Calculated properties

Crystal; Symmetry; Method; Result
La4Y5; I4/mmm; r2SCAN meta-GGA; "La-5d N(E_F) per eV per La atom 0.97; La-4f N(E_F) per eV per La atom 0.093; Y-4d N(E_F) per eV per Y atom 0.63"
Sc2MgO; R-3m; r2SCAN meta-GGA; "Sc-3d N(E_F) per eV per Sc atom 0.90; O-2p N(E_F) per eV per O atom 0.10"
Sc8RhIn3; P63mc; r2SCAN meta-GGA; "Sc-3d N(E_F) per eV per Sc atom 0.28; Rh-4d N(E_F) per eV per Rh atom 0.049; In-5s N(E_F) per eV per In atom 0.006; In-5p N(E_F) per eV per In atom 0.075"
La2Ir2In; Immm; r2SCAN meta-GGA; "La-5d N(E_F) per eV per La atom 0.59; La-4f N(E_F) per eV per La atom 0.080; Ir-5d N(E_F) per eV per Ir atom 0.57; In-5s N(E_F) per eV per In atom 0.064; In-5p N(E_F) per eV per In atom 0.59"
CoPt2; Cm; r2SCAN meta-GGA; "Co-3d N(E_F) per eV per Co atom 0.89; Pt-5d N(E_F) per eV per Pt atom 0.55"
TiVC2; P63/mmc; r2SCAN meta-GGA; "Ti-3d N(E_F) per eV per Ti atom 0.20; V-3d N(E_F) per eV per V atom 1.15; C-2p N(E_F) per eV per C atom 0.27"
Hf2Ti5In5; C2/m; r2SCAN meta-GGA; "Hf-5d N(E_F) per eV per Hf atom 0.53; Ti-3d N(E_F) per eV per Ti atom 0.74; In-5s N(E_F) per eV per In atom 0.013; In-5p N(E_F) per eV per In atom 0.18"
Fe2IrPd2Pt2; C2/m; r2SCAN meta-GGA; "Fe-3d N(E_F) per eV per Fe atom 0.63; Ir-5d N(E_F) per eV per Ir atom 0.75; Pd-4d N(E_F) per eV per Pd atom 0.41; Pt-5d N(E_F) per eV per Pt atom 0.59"
Pd6Te; R-3m; r2SCAN meta-GGA; "Pd-4d N(E_F) per eV per Pd atom 0.61; Te-5s N(E_F) per eV per Te atom 0.086; Te-5p N(E_F) per eV per Te atom 0.49"
ZrBi4; I-42m; r2SCAN+rVV10; "Zr-4d N(E_F) per eV per Zr atom 0.74; Bi-6s N(E_F) per eV per Bi atom 0.016; Bi-6p N(E_F) per eV per Bi atom 0.44"
Sr4Au3Zn; Pmm2; r2SCAN meta-GGA; "Sr-4d N(E_F) per eV per Sr atom 0.63; Au-5d N(E_F) per eV per Au atom 0.039; Zn-3d N(E_F) per eV per Zn atom 0.005"
CoIn6Bi2; P-62m; r2SCAN+rVV10; "Co-3d N(E_F) per eV per Co atom 1.16; In-5s N(E_F) per eV per In atom 0.13; In-5p N(E_F) per eV per In atom 0.27; Bi-6s N(E_F) per eV per Bi atom 0.066; Bi-6p N(E_F) per eV per Bi atom 0.42"
Ca2Zn4Ge3Si; P-4m2; r2SCAN meta-GGA; "Ca-3d N(E_F) per eV per Ca atom 0.13; Zn-3d N(E_F) per eV per Zn atom 0.012; Ge-4s N(E_F) per eV per Ge atom 0.025; Ge-4p N(E_F) per eV per Ge atom 0.31; Si-3p N(E_F) per eV per Si atom 0.28"
PdCuIn4; P4/mmm; r2SCAN meta-GGA; "Pd-4d N(E_F) per eV per Pd atom 0.15; Cu-3d N(E_F) per eV per Cu atom 0.084; In-5s N(E_F) per eV per In atom 0.075; In-5p N(E_F) per eV per In atom 0.35"
La4Ni3Ru; Pmm2; r2SCAN meta-GGA; "La-5d N(E_F) per eV per La atom 0.73; La-4f N(E_F) per eV per La atom 0.075; Ni-3d N(E_F) per eV per Ni atom 0.30; Ru-4d N(E_F) per eV per Ru atom 0.46"
La2Ga4Al3; Cmce; r2SCAN meta-GGA; "La-5d N(E_F) per eV per La atom 0.46; La-4f N(E_F) per eV per La atom 0.11; Ga-4s N(E_F) per eV per Ga atom 0.056; Ga-4p N(E_F) per eV per Ga atom 0.32; Al-3p N(E_F) per eV per Al atom 0.16"
KTl3(CO3)4; R32; r2SCAN meta-GGA; "Tl-6s N(E_F) per eV per Tl atom 0.73; Tl-6p N(E_F) per eV per Tl atom 0.024; C-2p N(E_F) per eV per C atom 0.028; O-2p N(E_F) per eV per O atom 0.14"
LaY2Sb3; Immm; r2SCAN+rVV10; "La-5d N(E_F) per eV per La atom 0.12; La-4f N(E_F) per eV per La atom 0.028; Y-4d N(E_F) per eV per Y atom 0.11; Sb-5s N(E_F) per eV per Sb atom 0.00; Sb-5p N(E_F) per eV per Sb atom 0.084"
CaIn2Sb2; R-3m; r2SCAN+rVV10; "Ca-3d N(E_F) per eV per Ca atom 0.010; In-5s N(E_F) per eV per In atom 0.029; In-5p N(E_F) per eV per In atom 0.008; Sb-5s N(E_F) per eV per Sb atom 0.003; Sb-5p N(E_F) per eV per Sb atom 0.032"
Ca3La2Y2; Cmmm; r2SCAN meta-GGA; "Ca-3d N(E_F) per eV per Ca atom 0.76; La-5d N(E_F) per eV per La atom 1.21; La-4f N(E_F) per eV per La atom 0.10; Y-4d N(E_F) per eV per Y atom 1.13"
Mg2Pd9Bi; P4/mmm; r2SCAN meta-GGA; "Pd-4d N(E_F) per eV per Pd atom 0.88; Bi-6s N(E_F) per eV per Bi atom 0.037; Bi-6p N(E_F) per eV per Bi atom 0.27"
Mg3Ga4Al; Pmma; r2SCAN meta-GGA; "Ga-4s N(E_F) per eV per Ga atom 0.11; Ga-4p N(E_F) per eV per Ga atom 0.40; Al-3p N(E_F) per eV per Al atom 0.20"
Y2AuSn; P21/m; r2SCAN meta-GGA; "Y-4d N(E_F) per eV per Y atom 1.16; Au-5d N(E_F) per eV per Au atom 0.075; Sn-5s N(E_F) per eV per Sn atom 0.018; Sn-5p N(E_F) per eV per Sn atom 0.17"
HfNbMo; I4mm; r2SCAN meta-GGA; "Hf-5d N(E_F) per eV per Hf atom 0.97; Nb-4d N(E_F) per eV per Nb atom 1.09; Mo-4d N(E_F) per eV per Mo atom 1.23"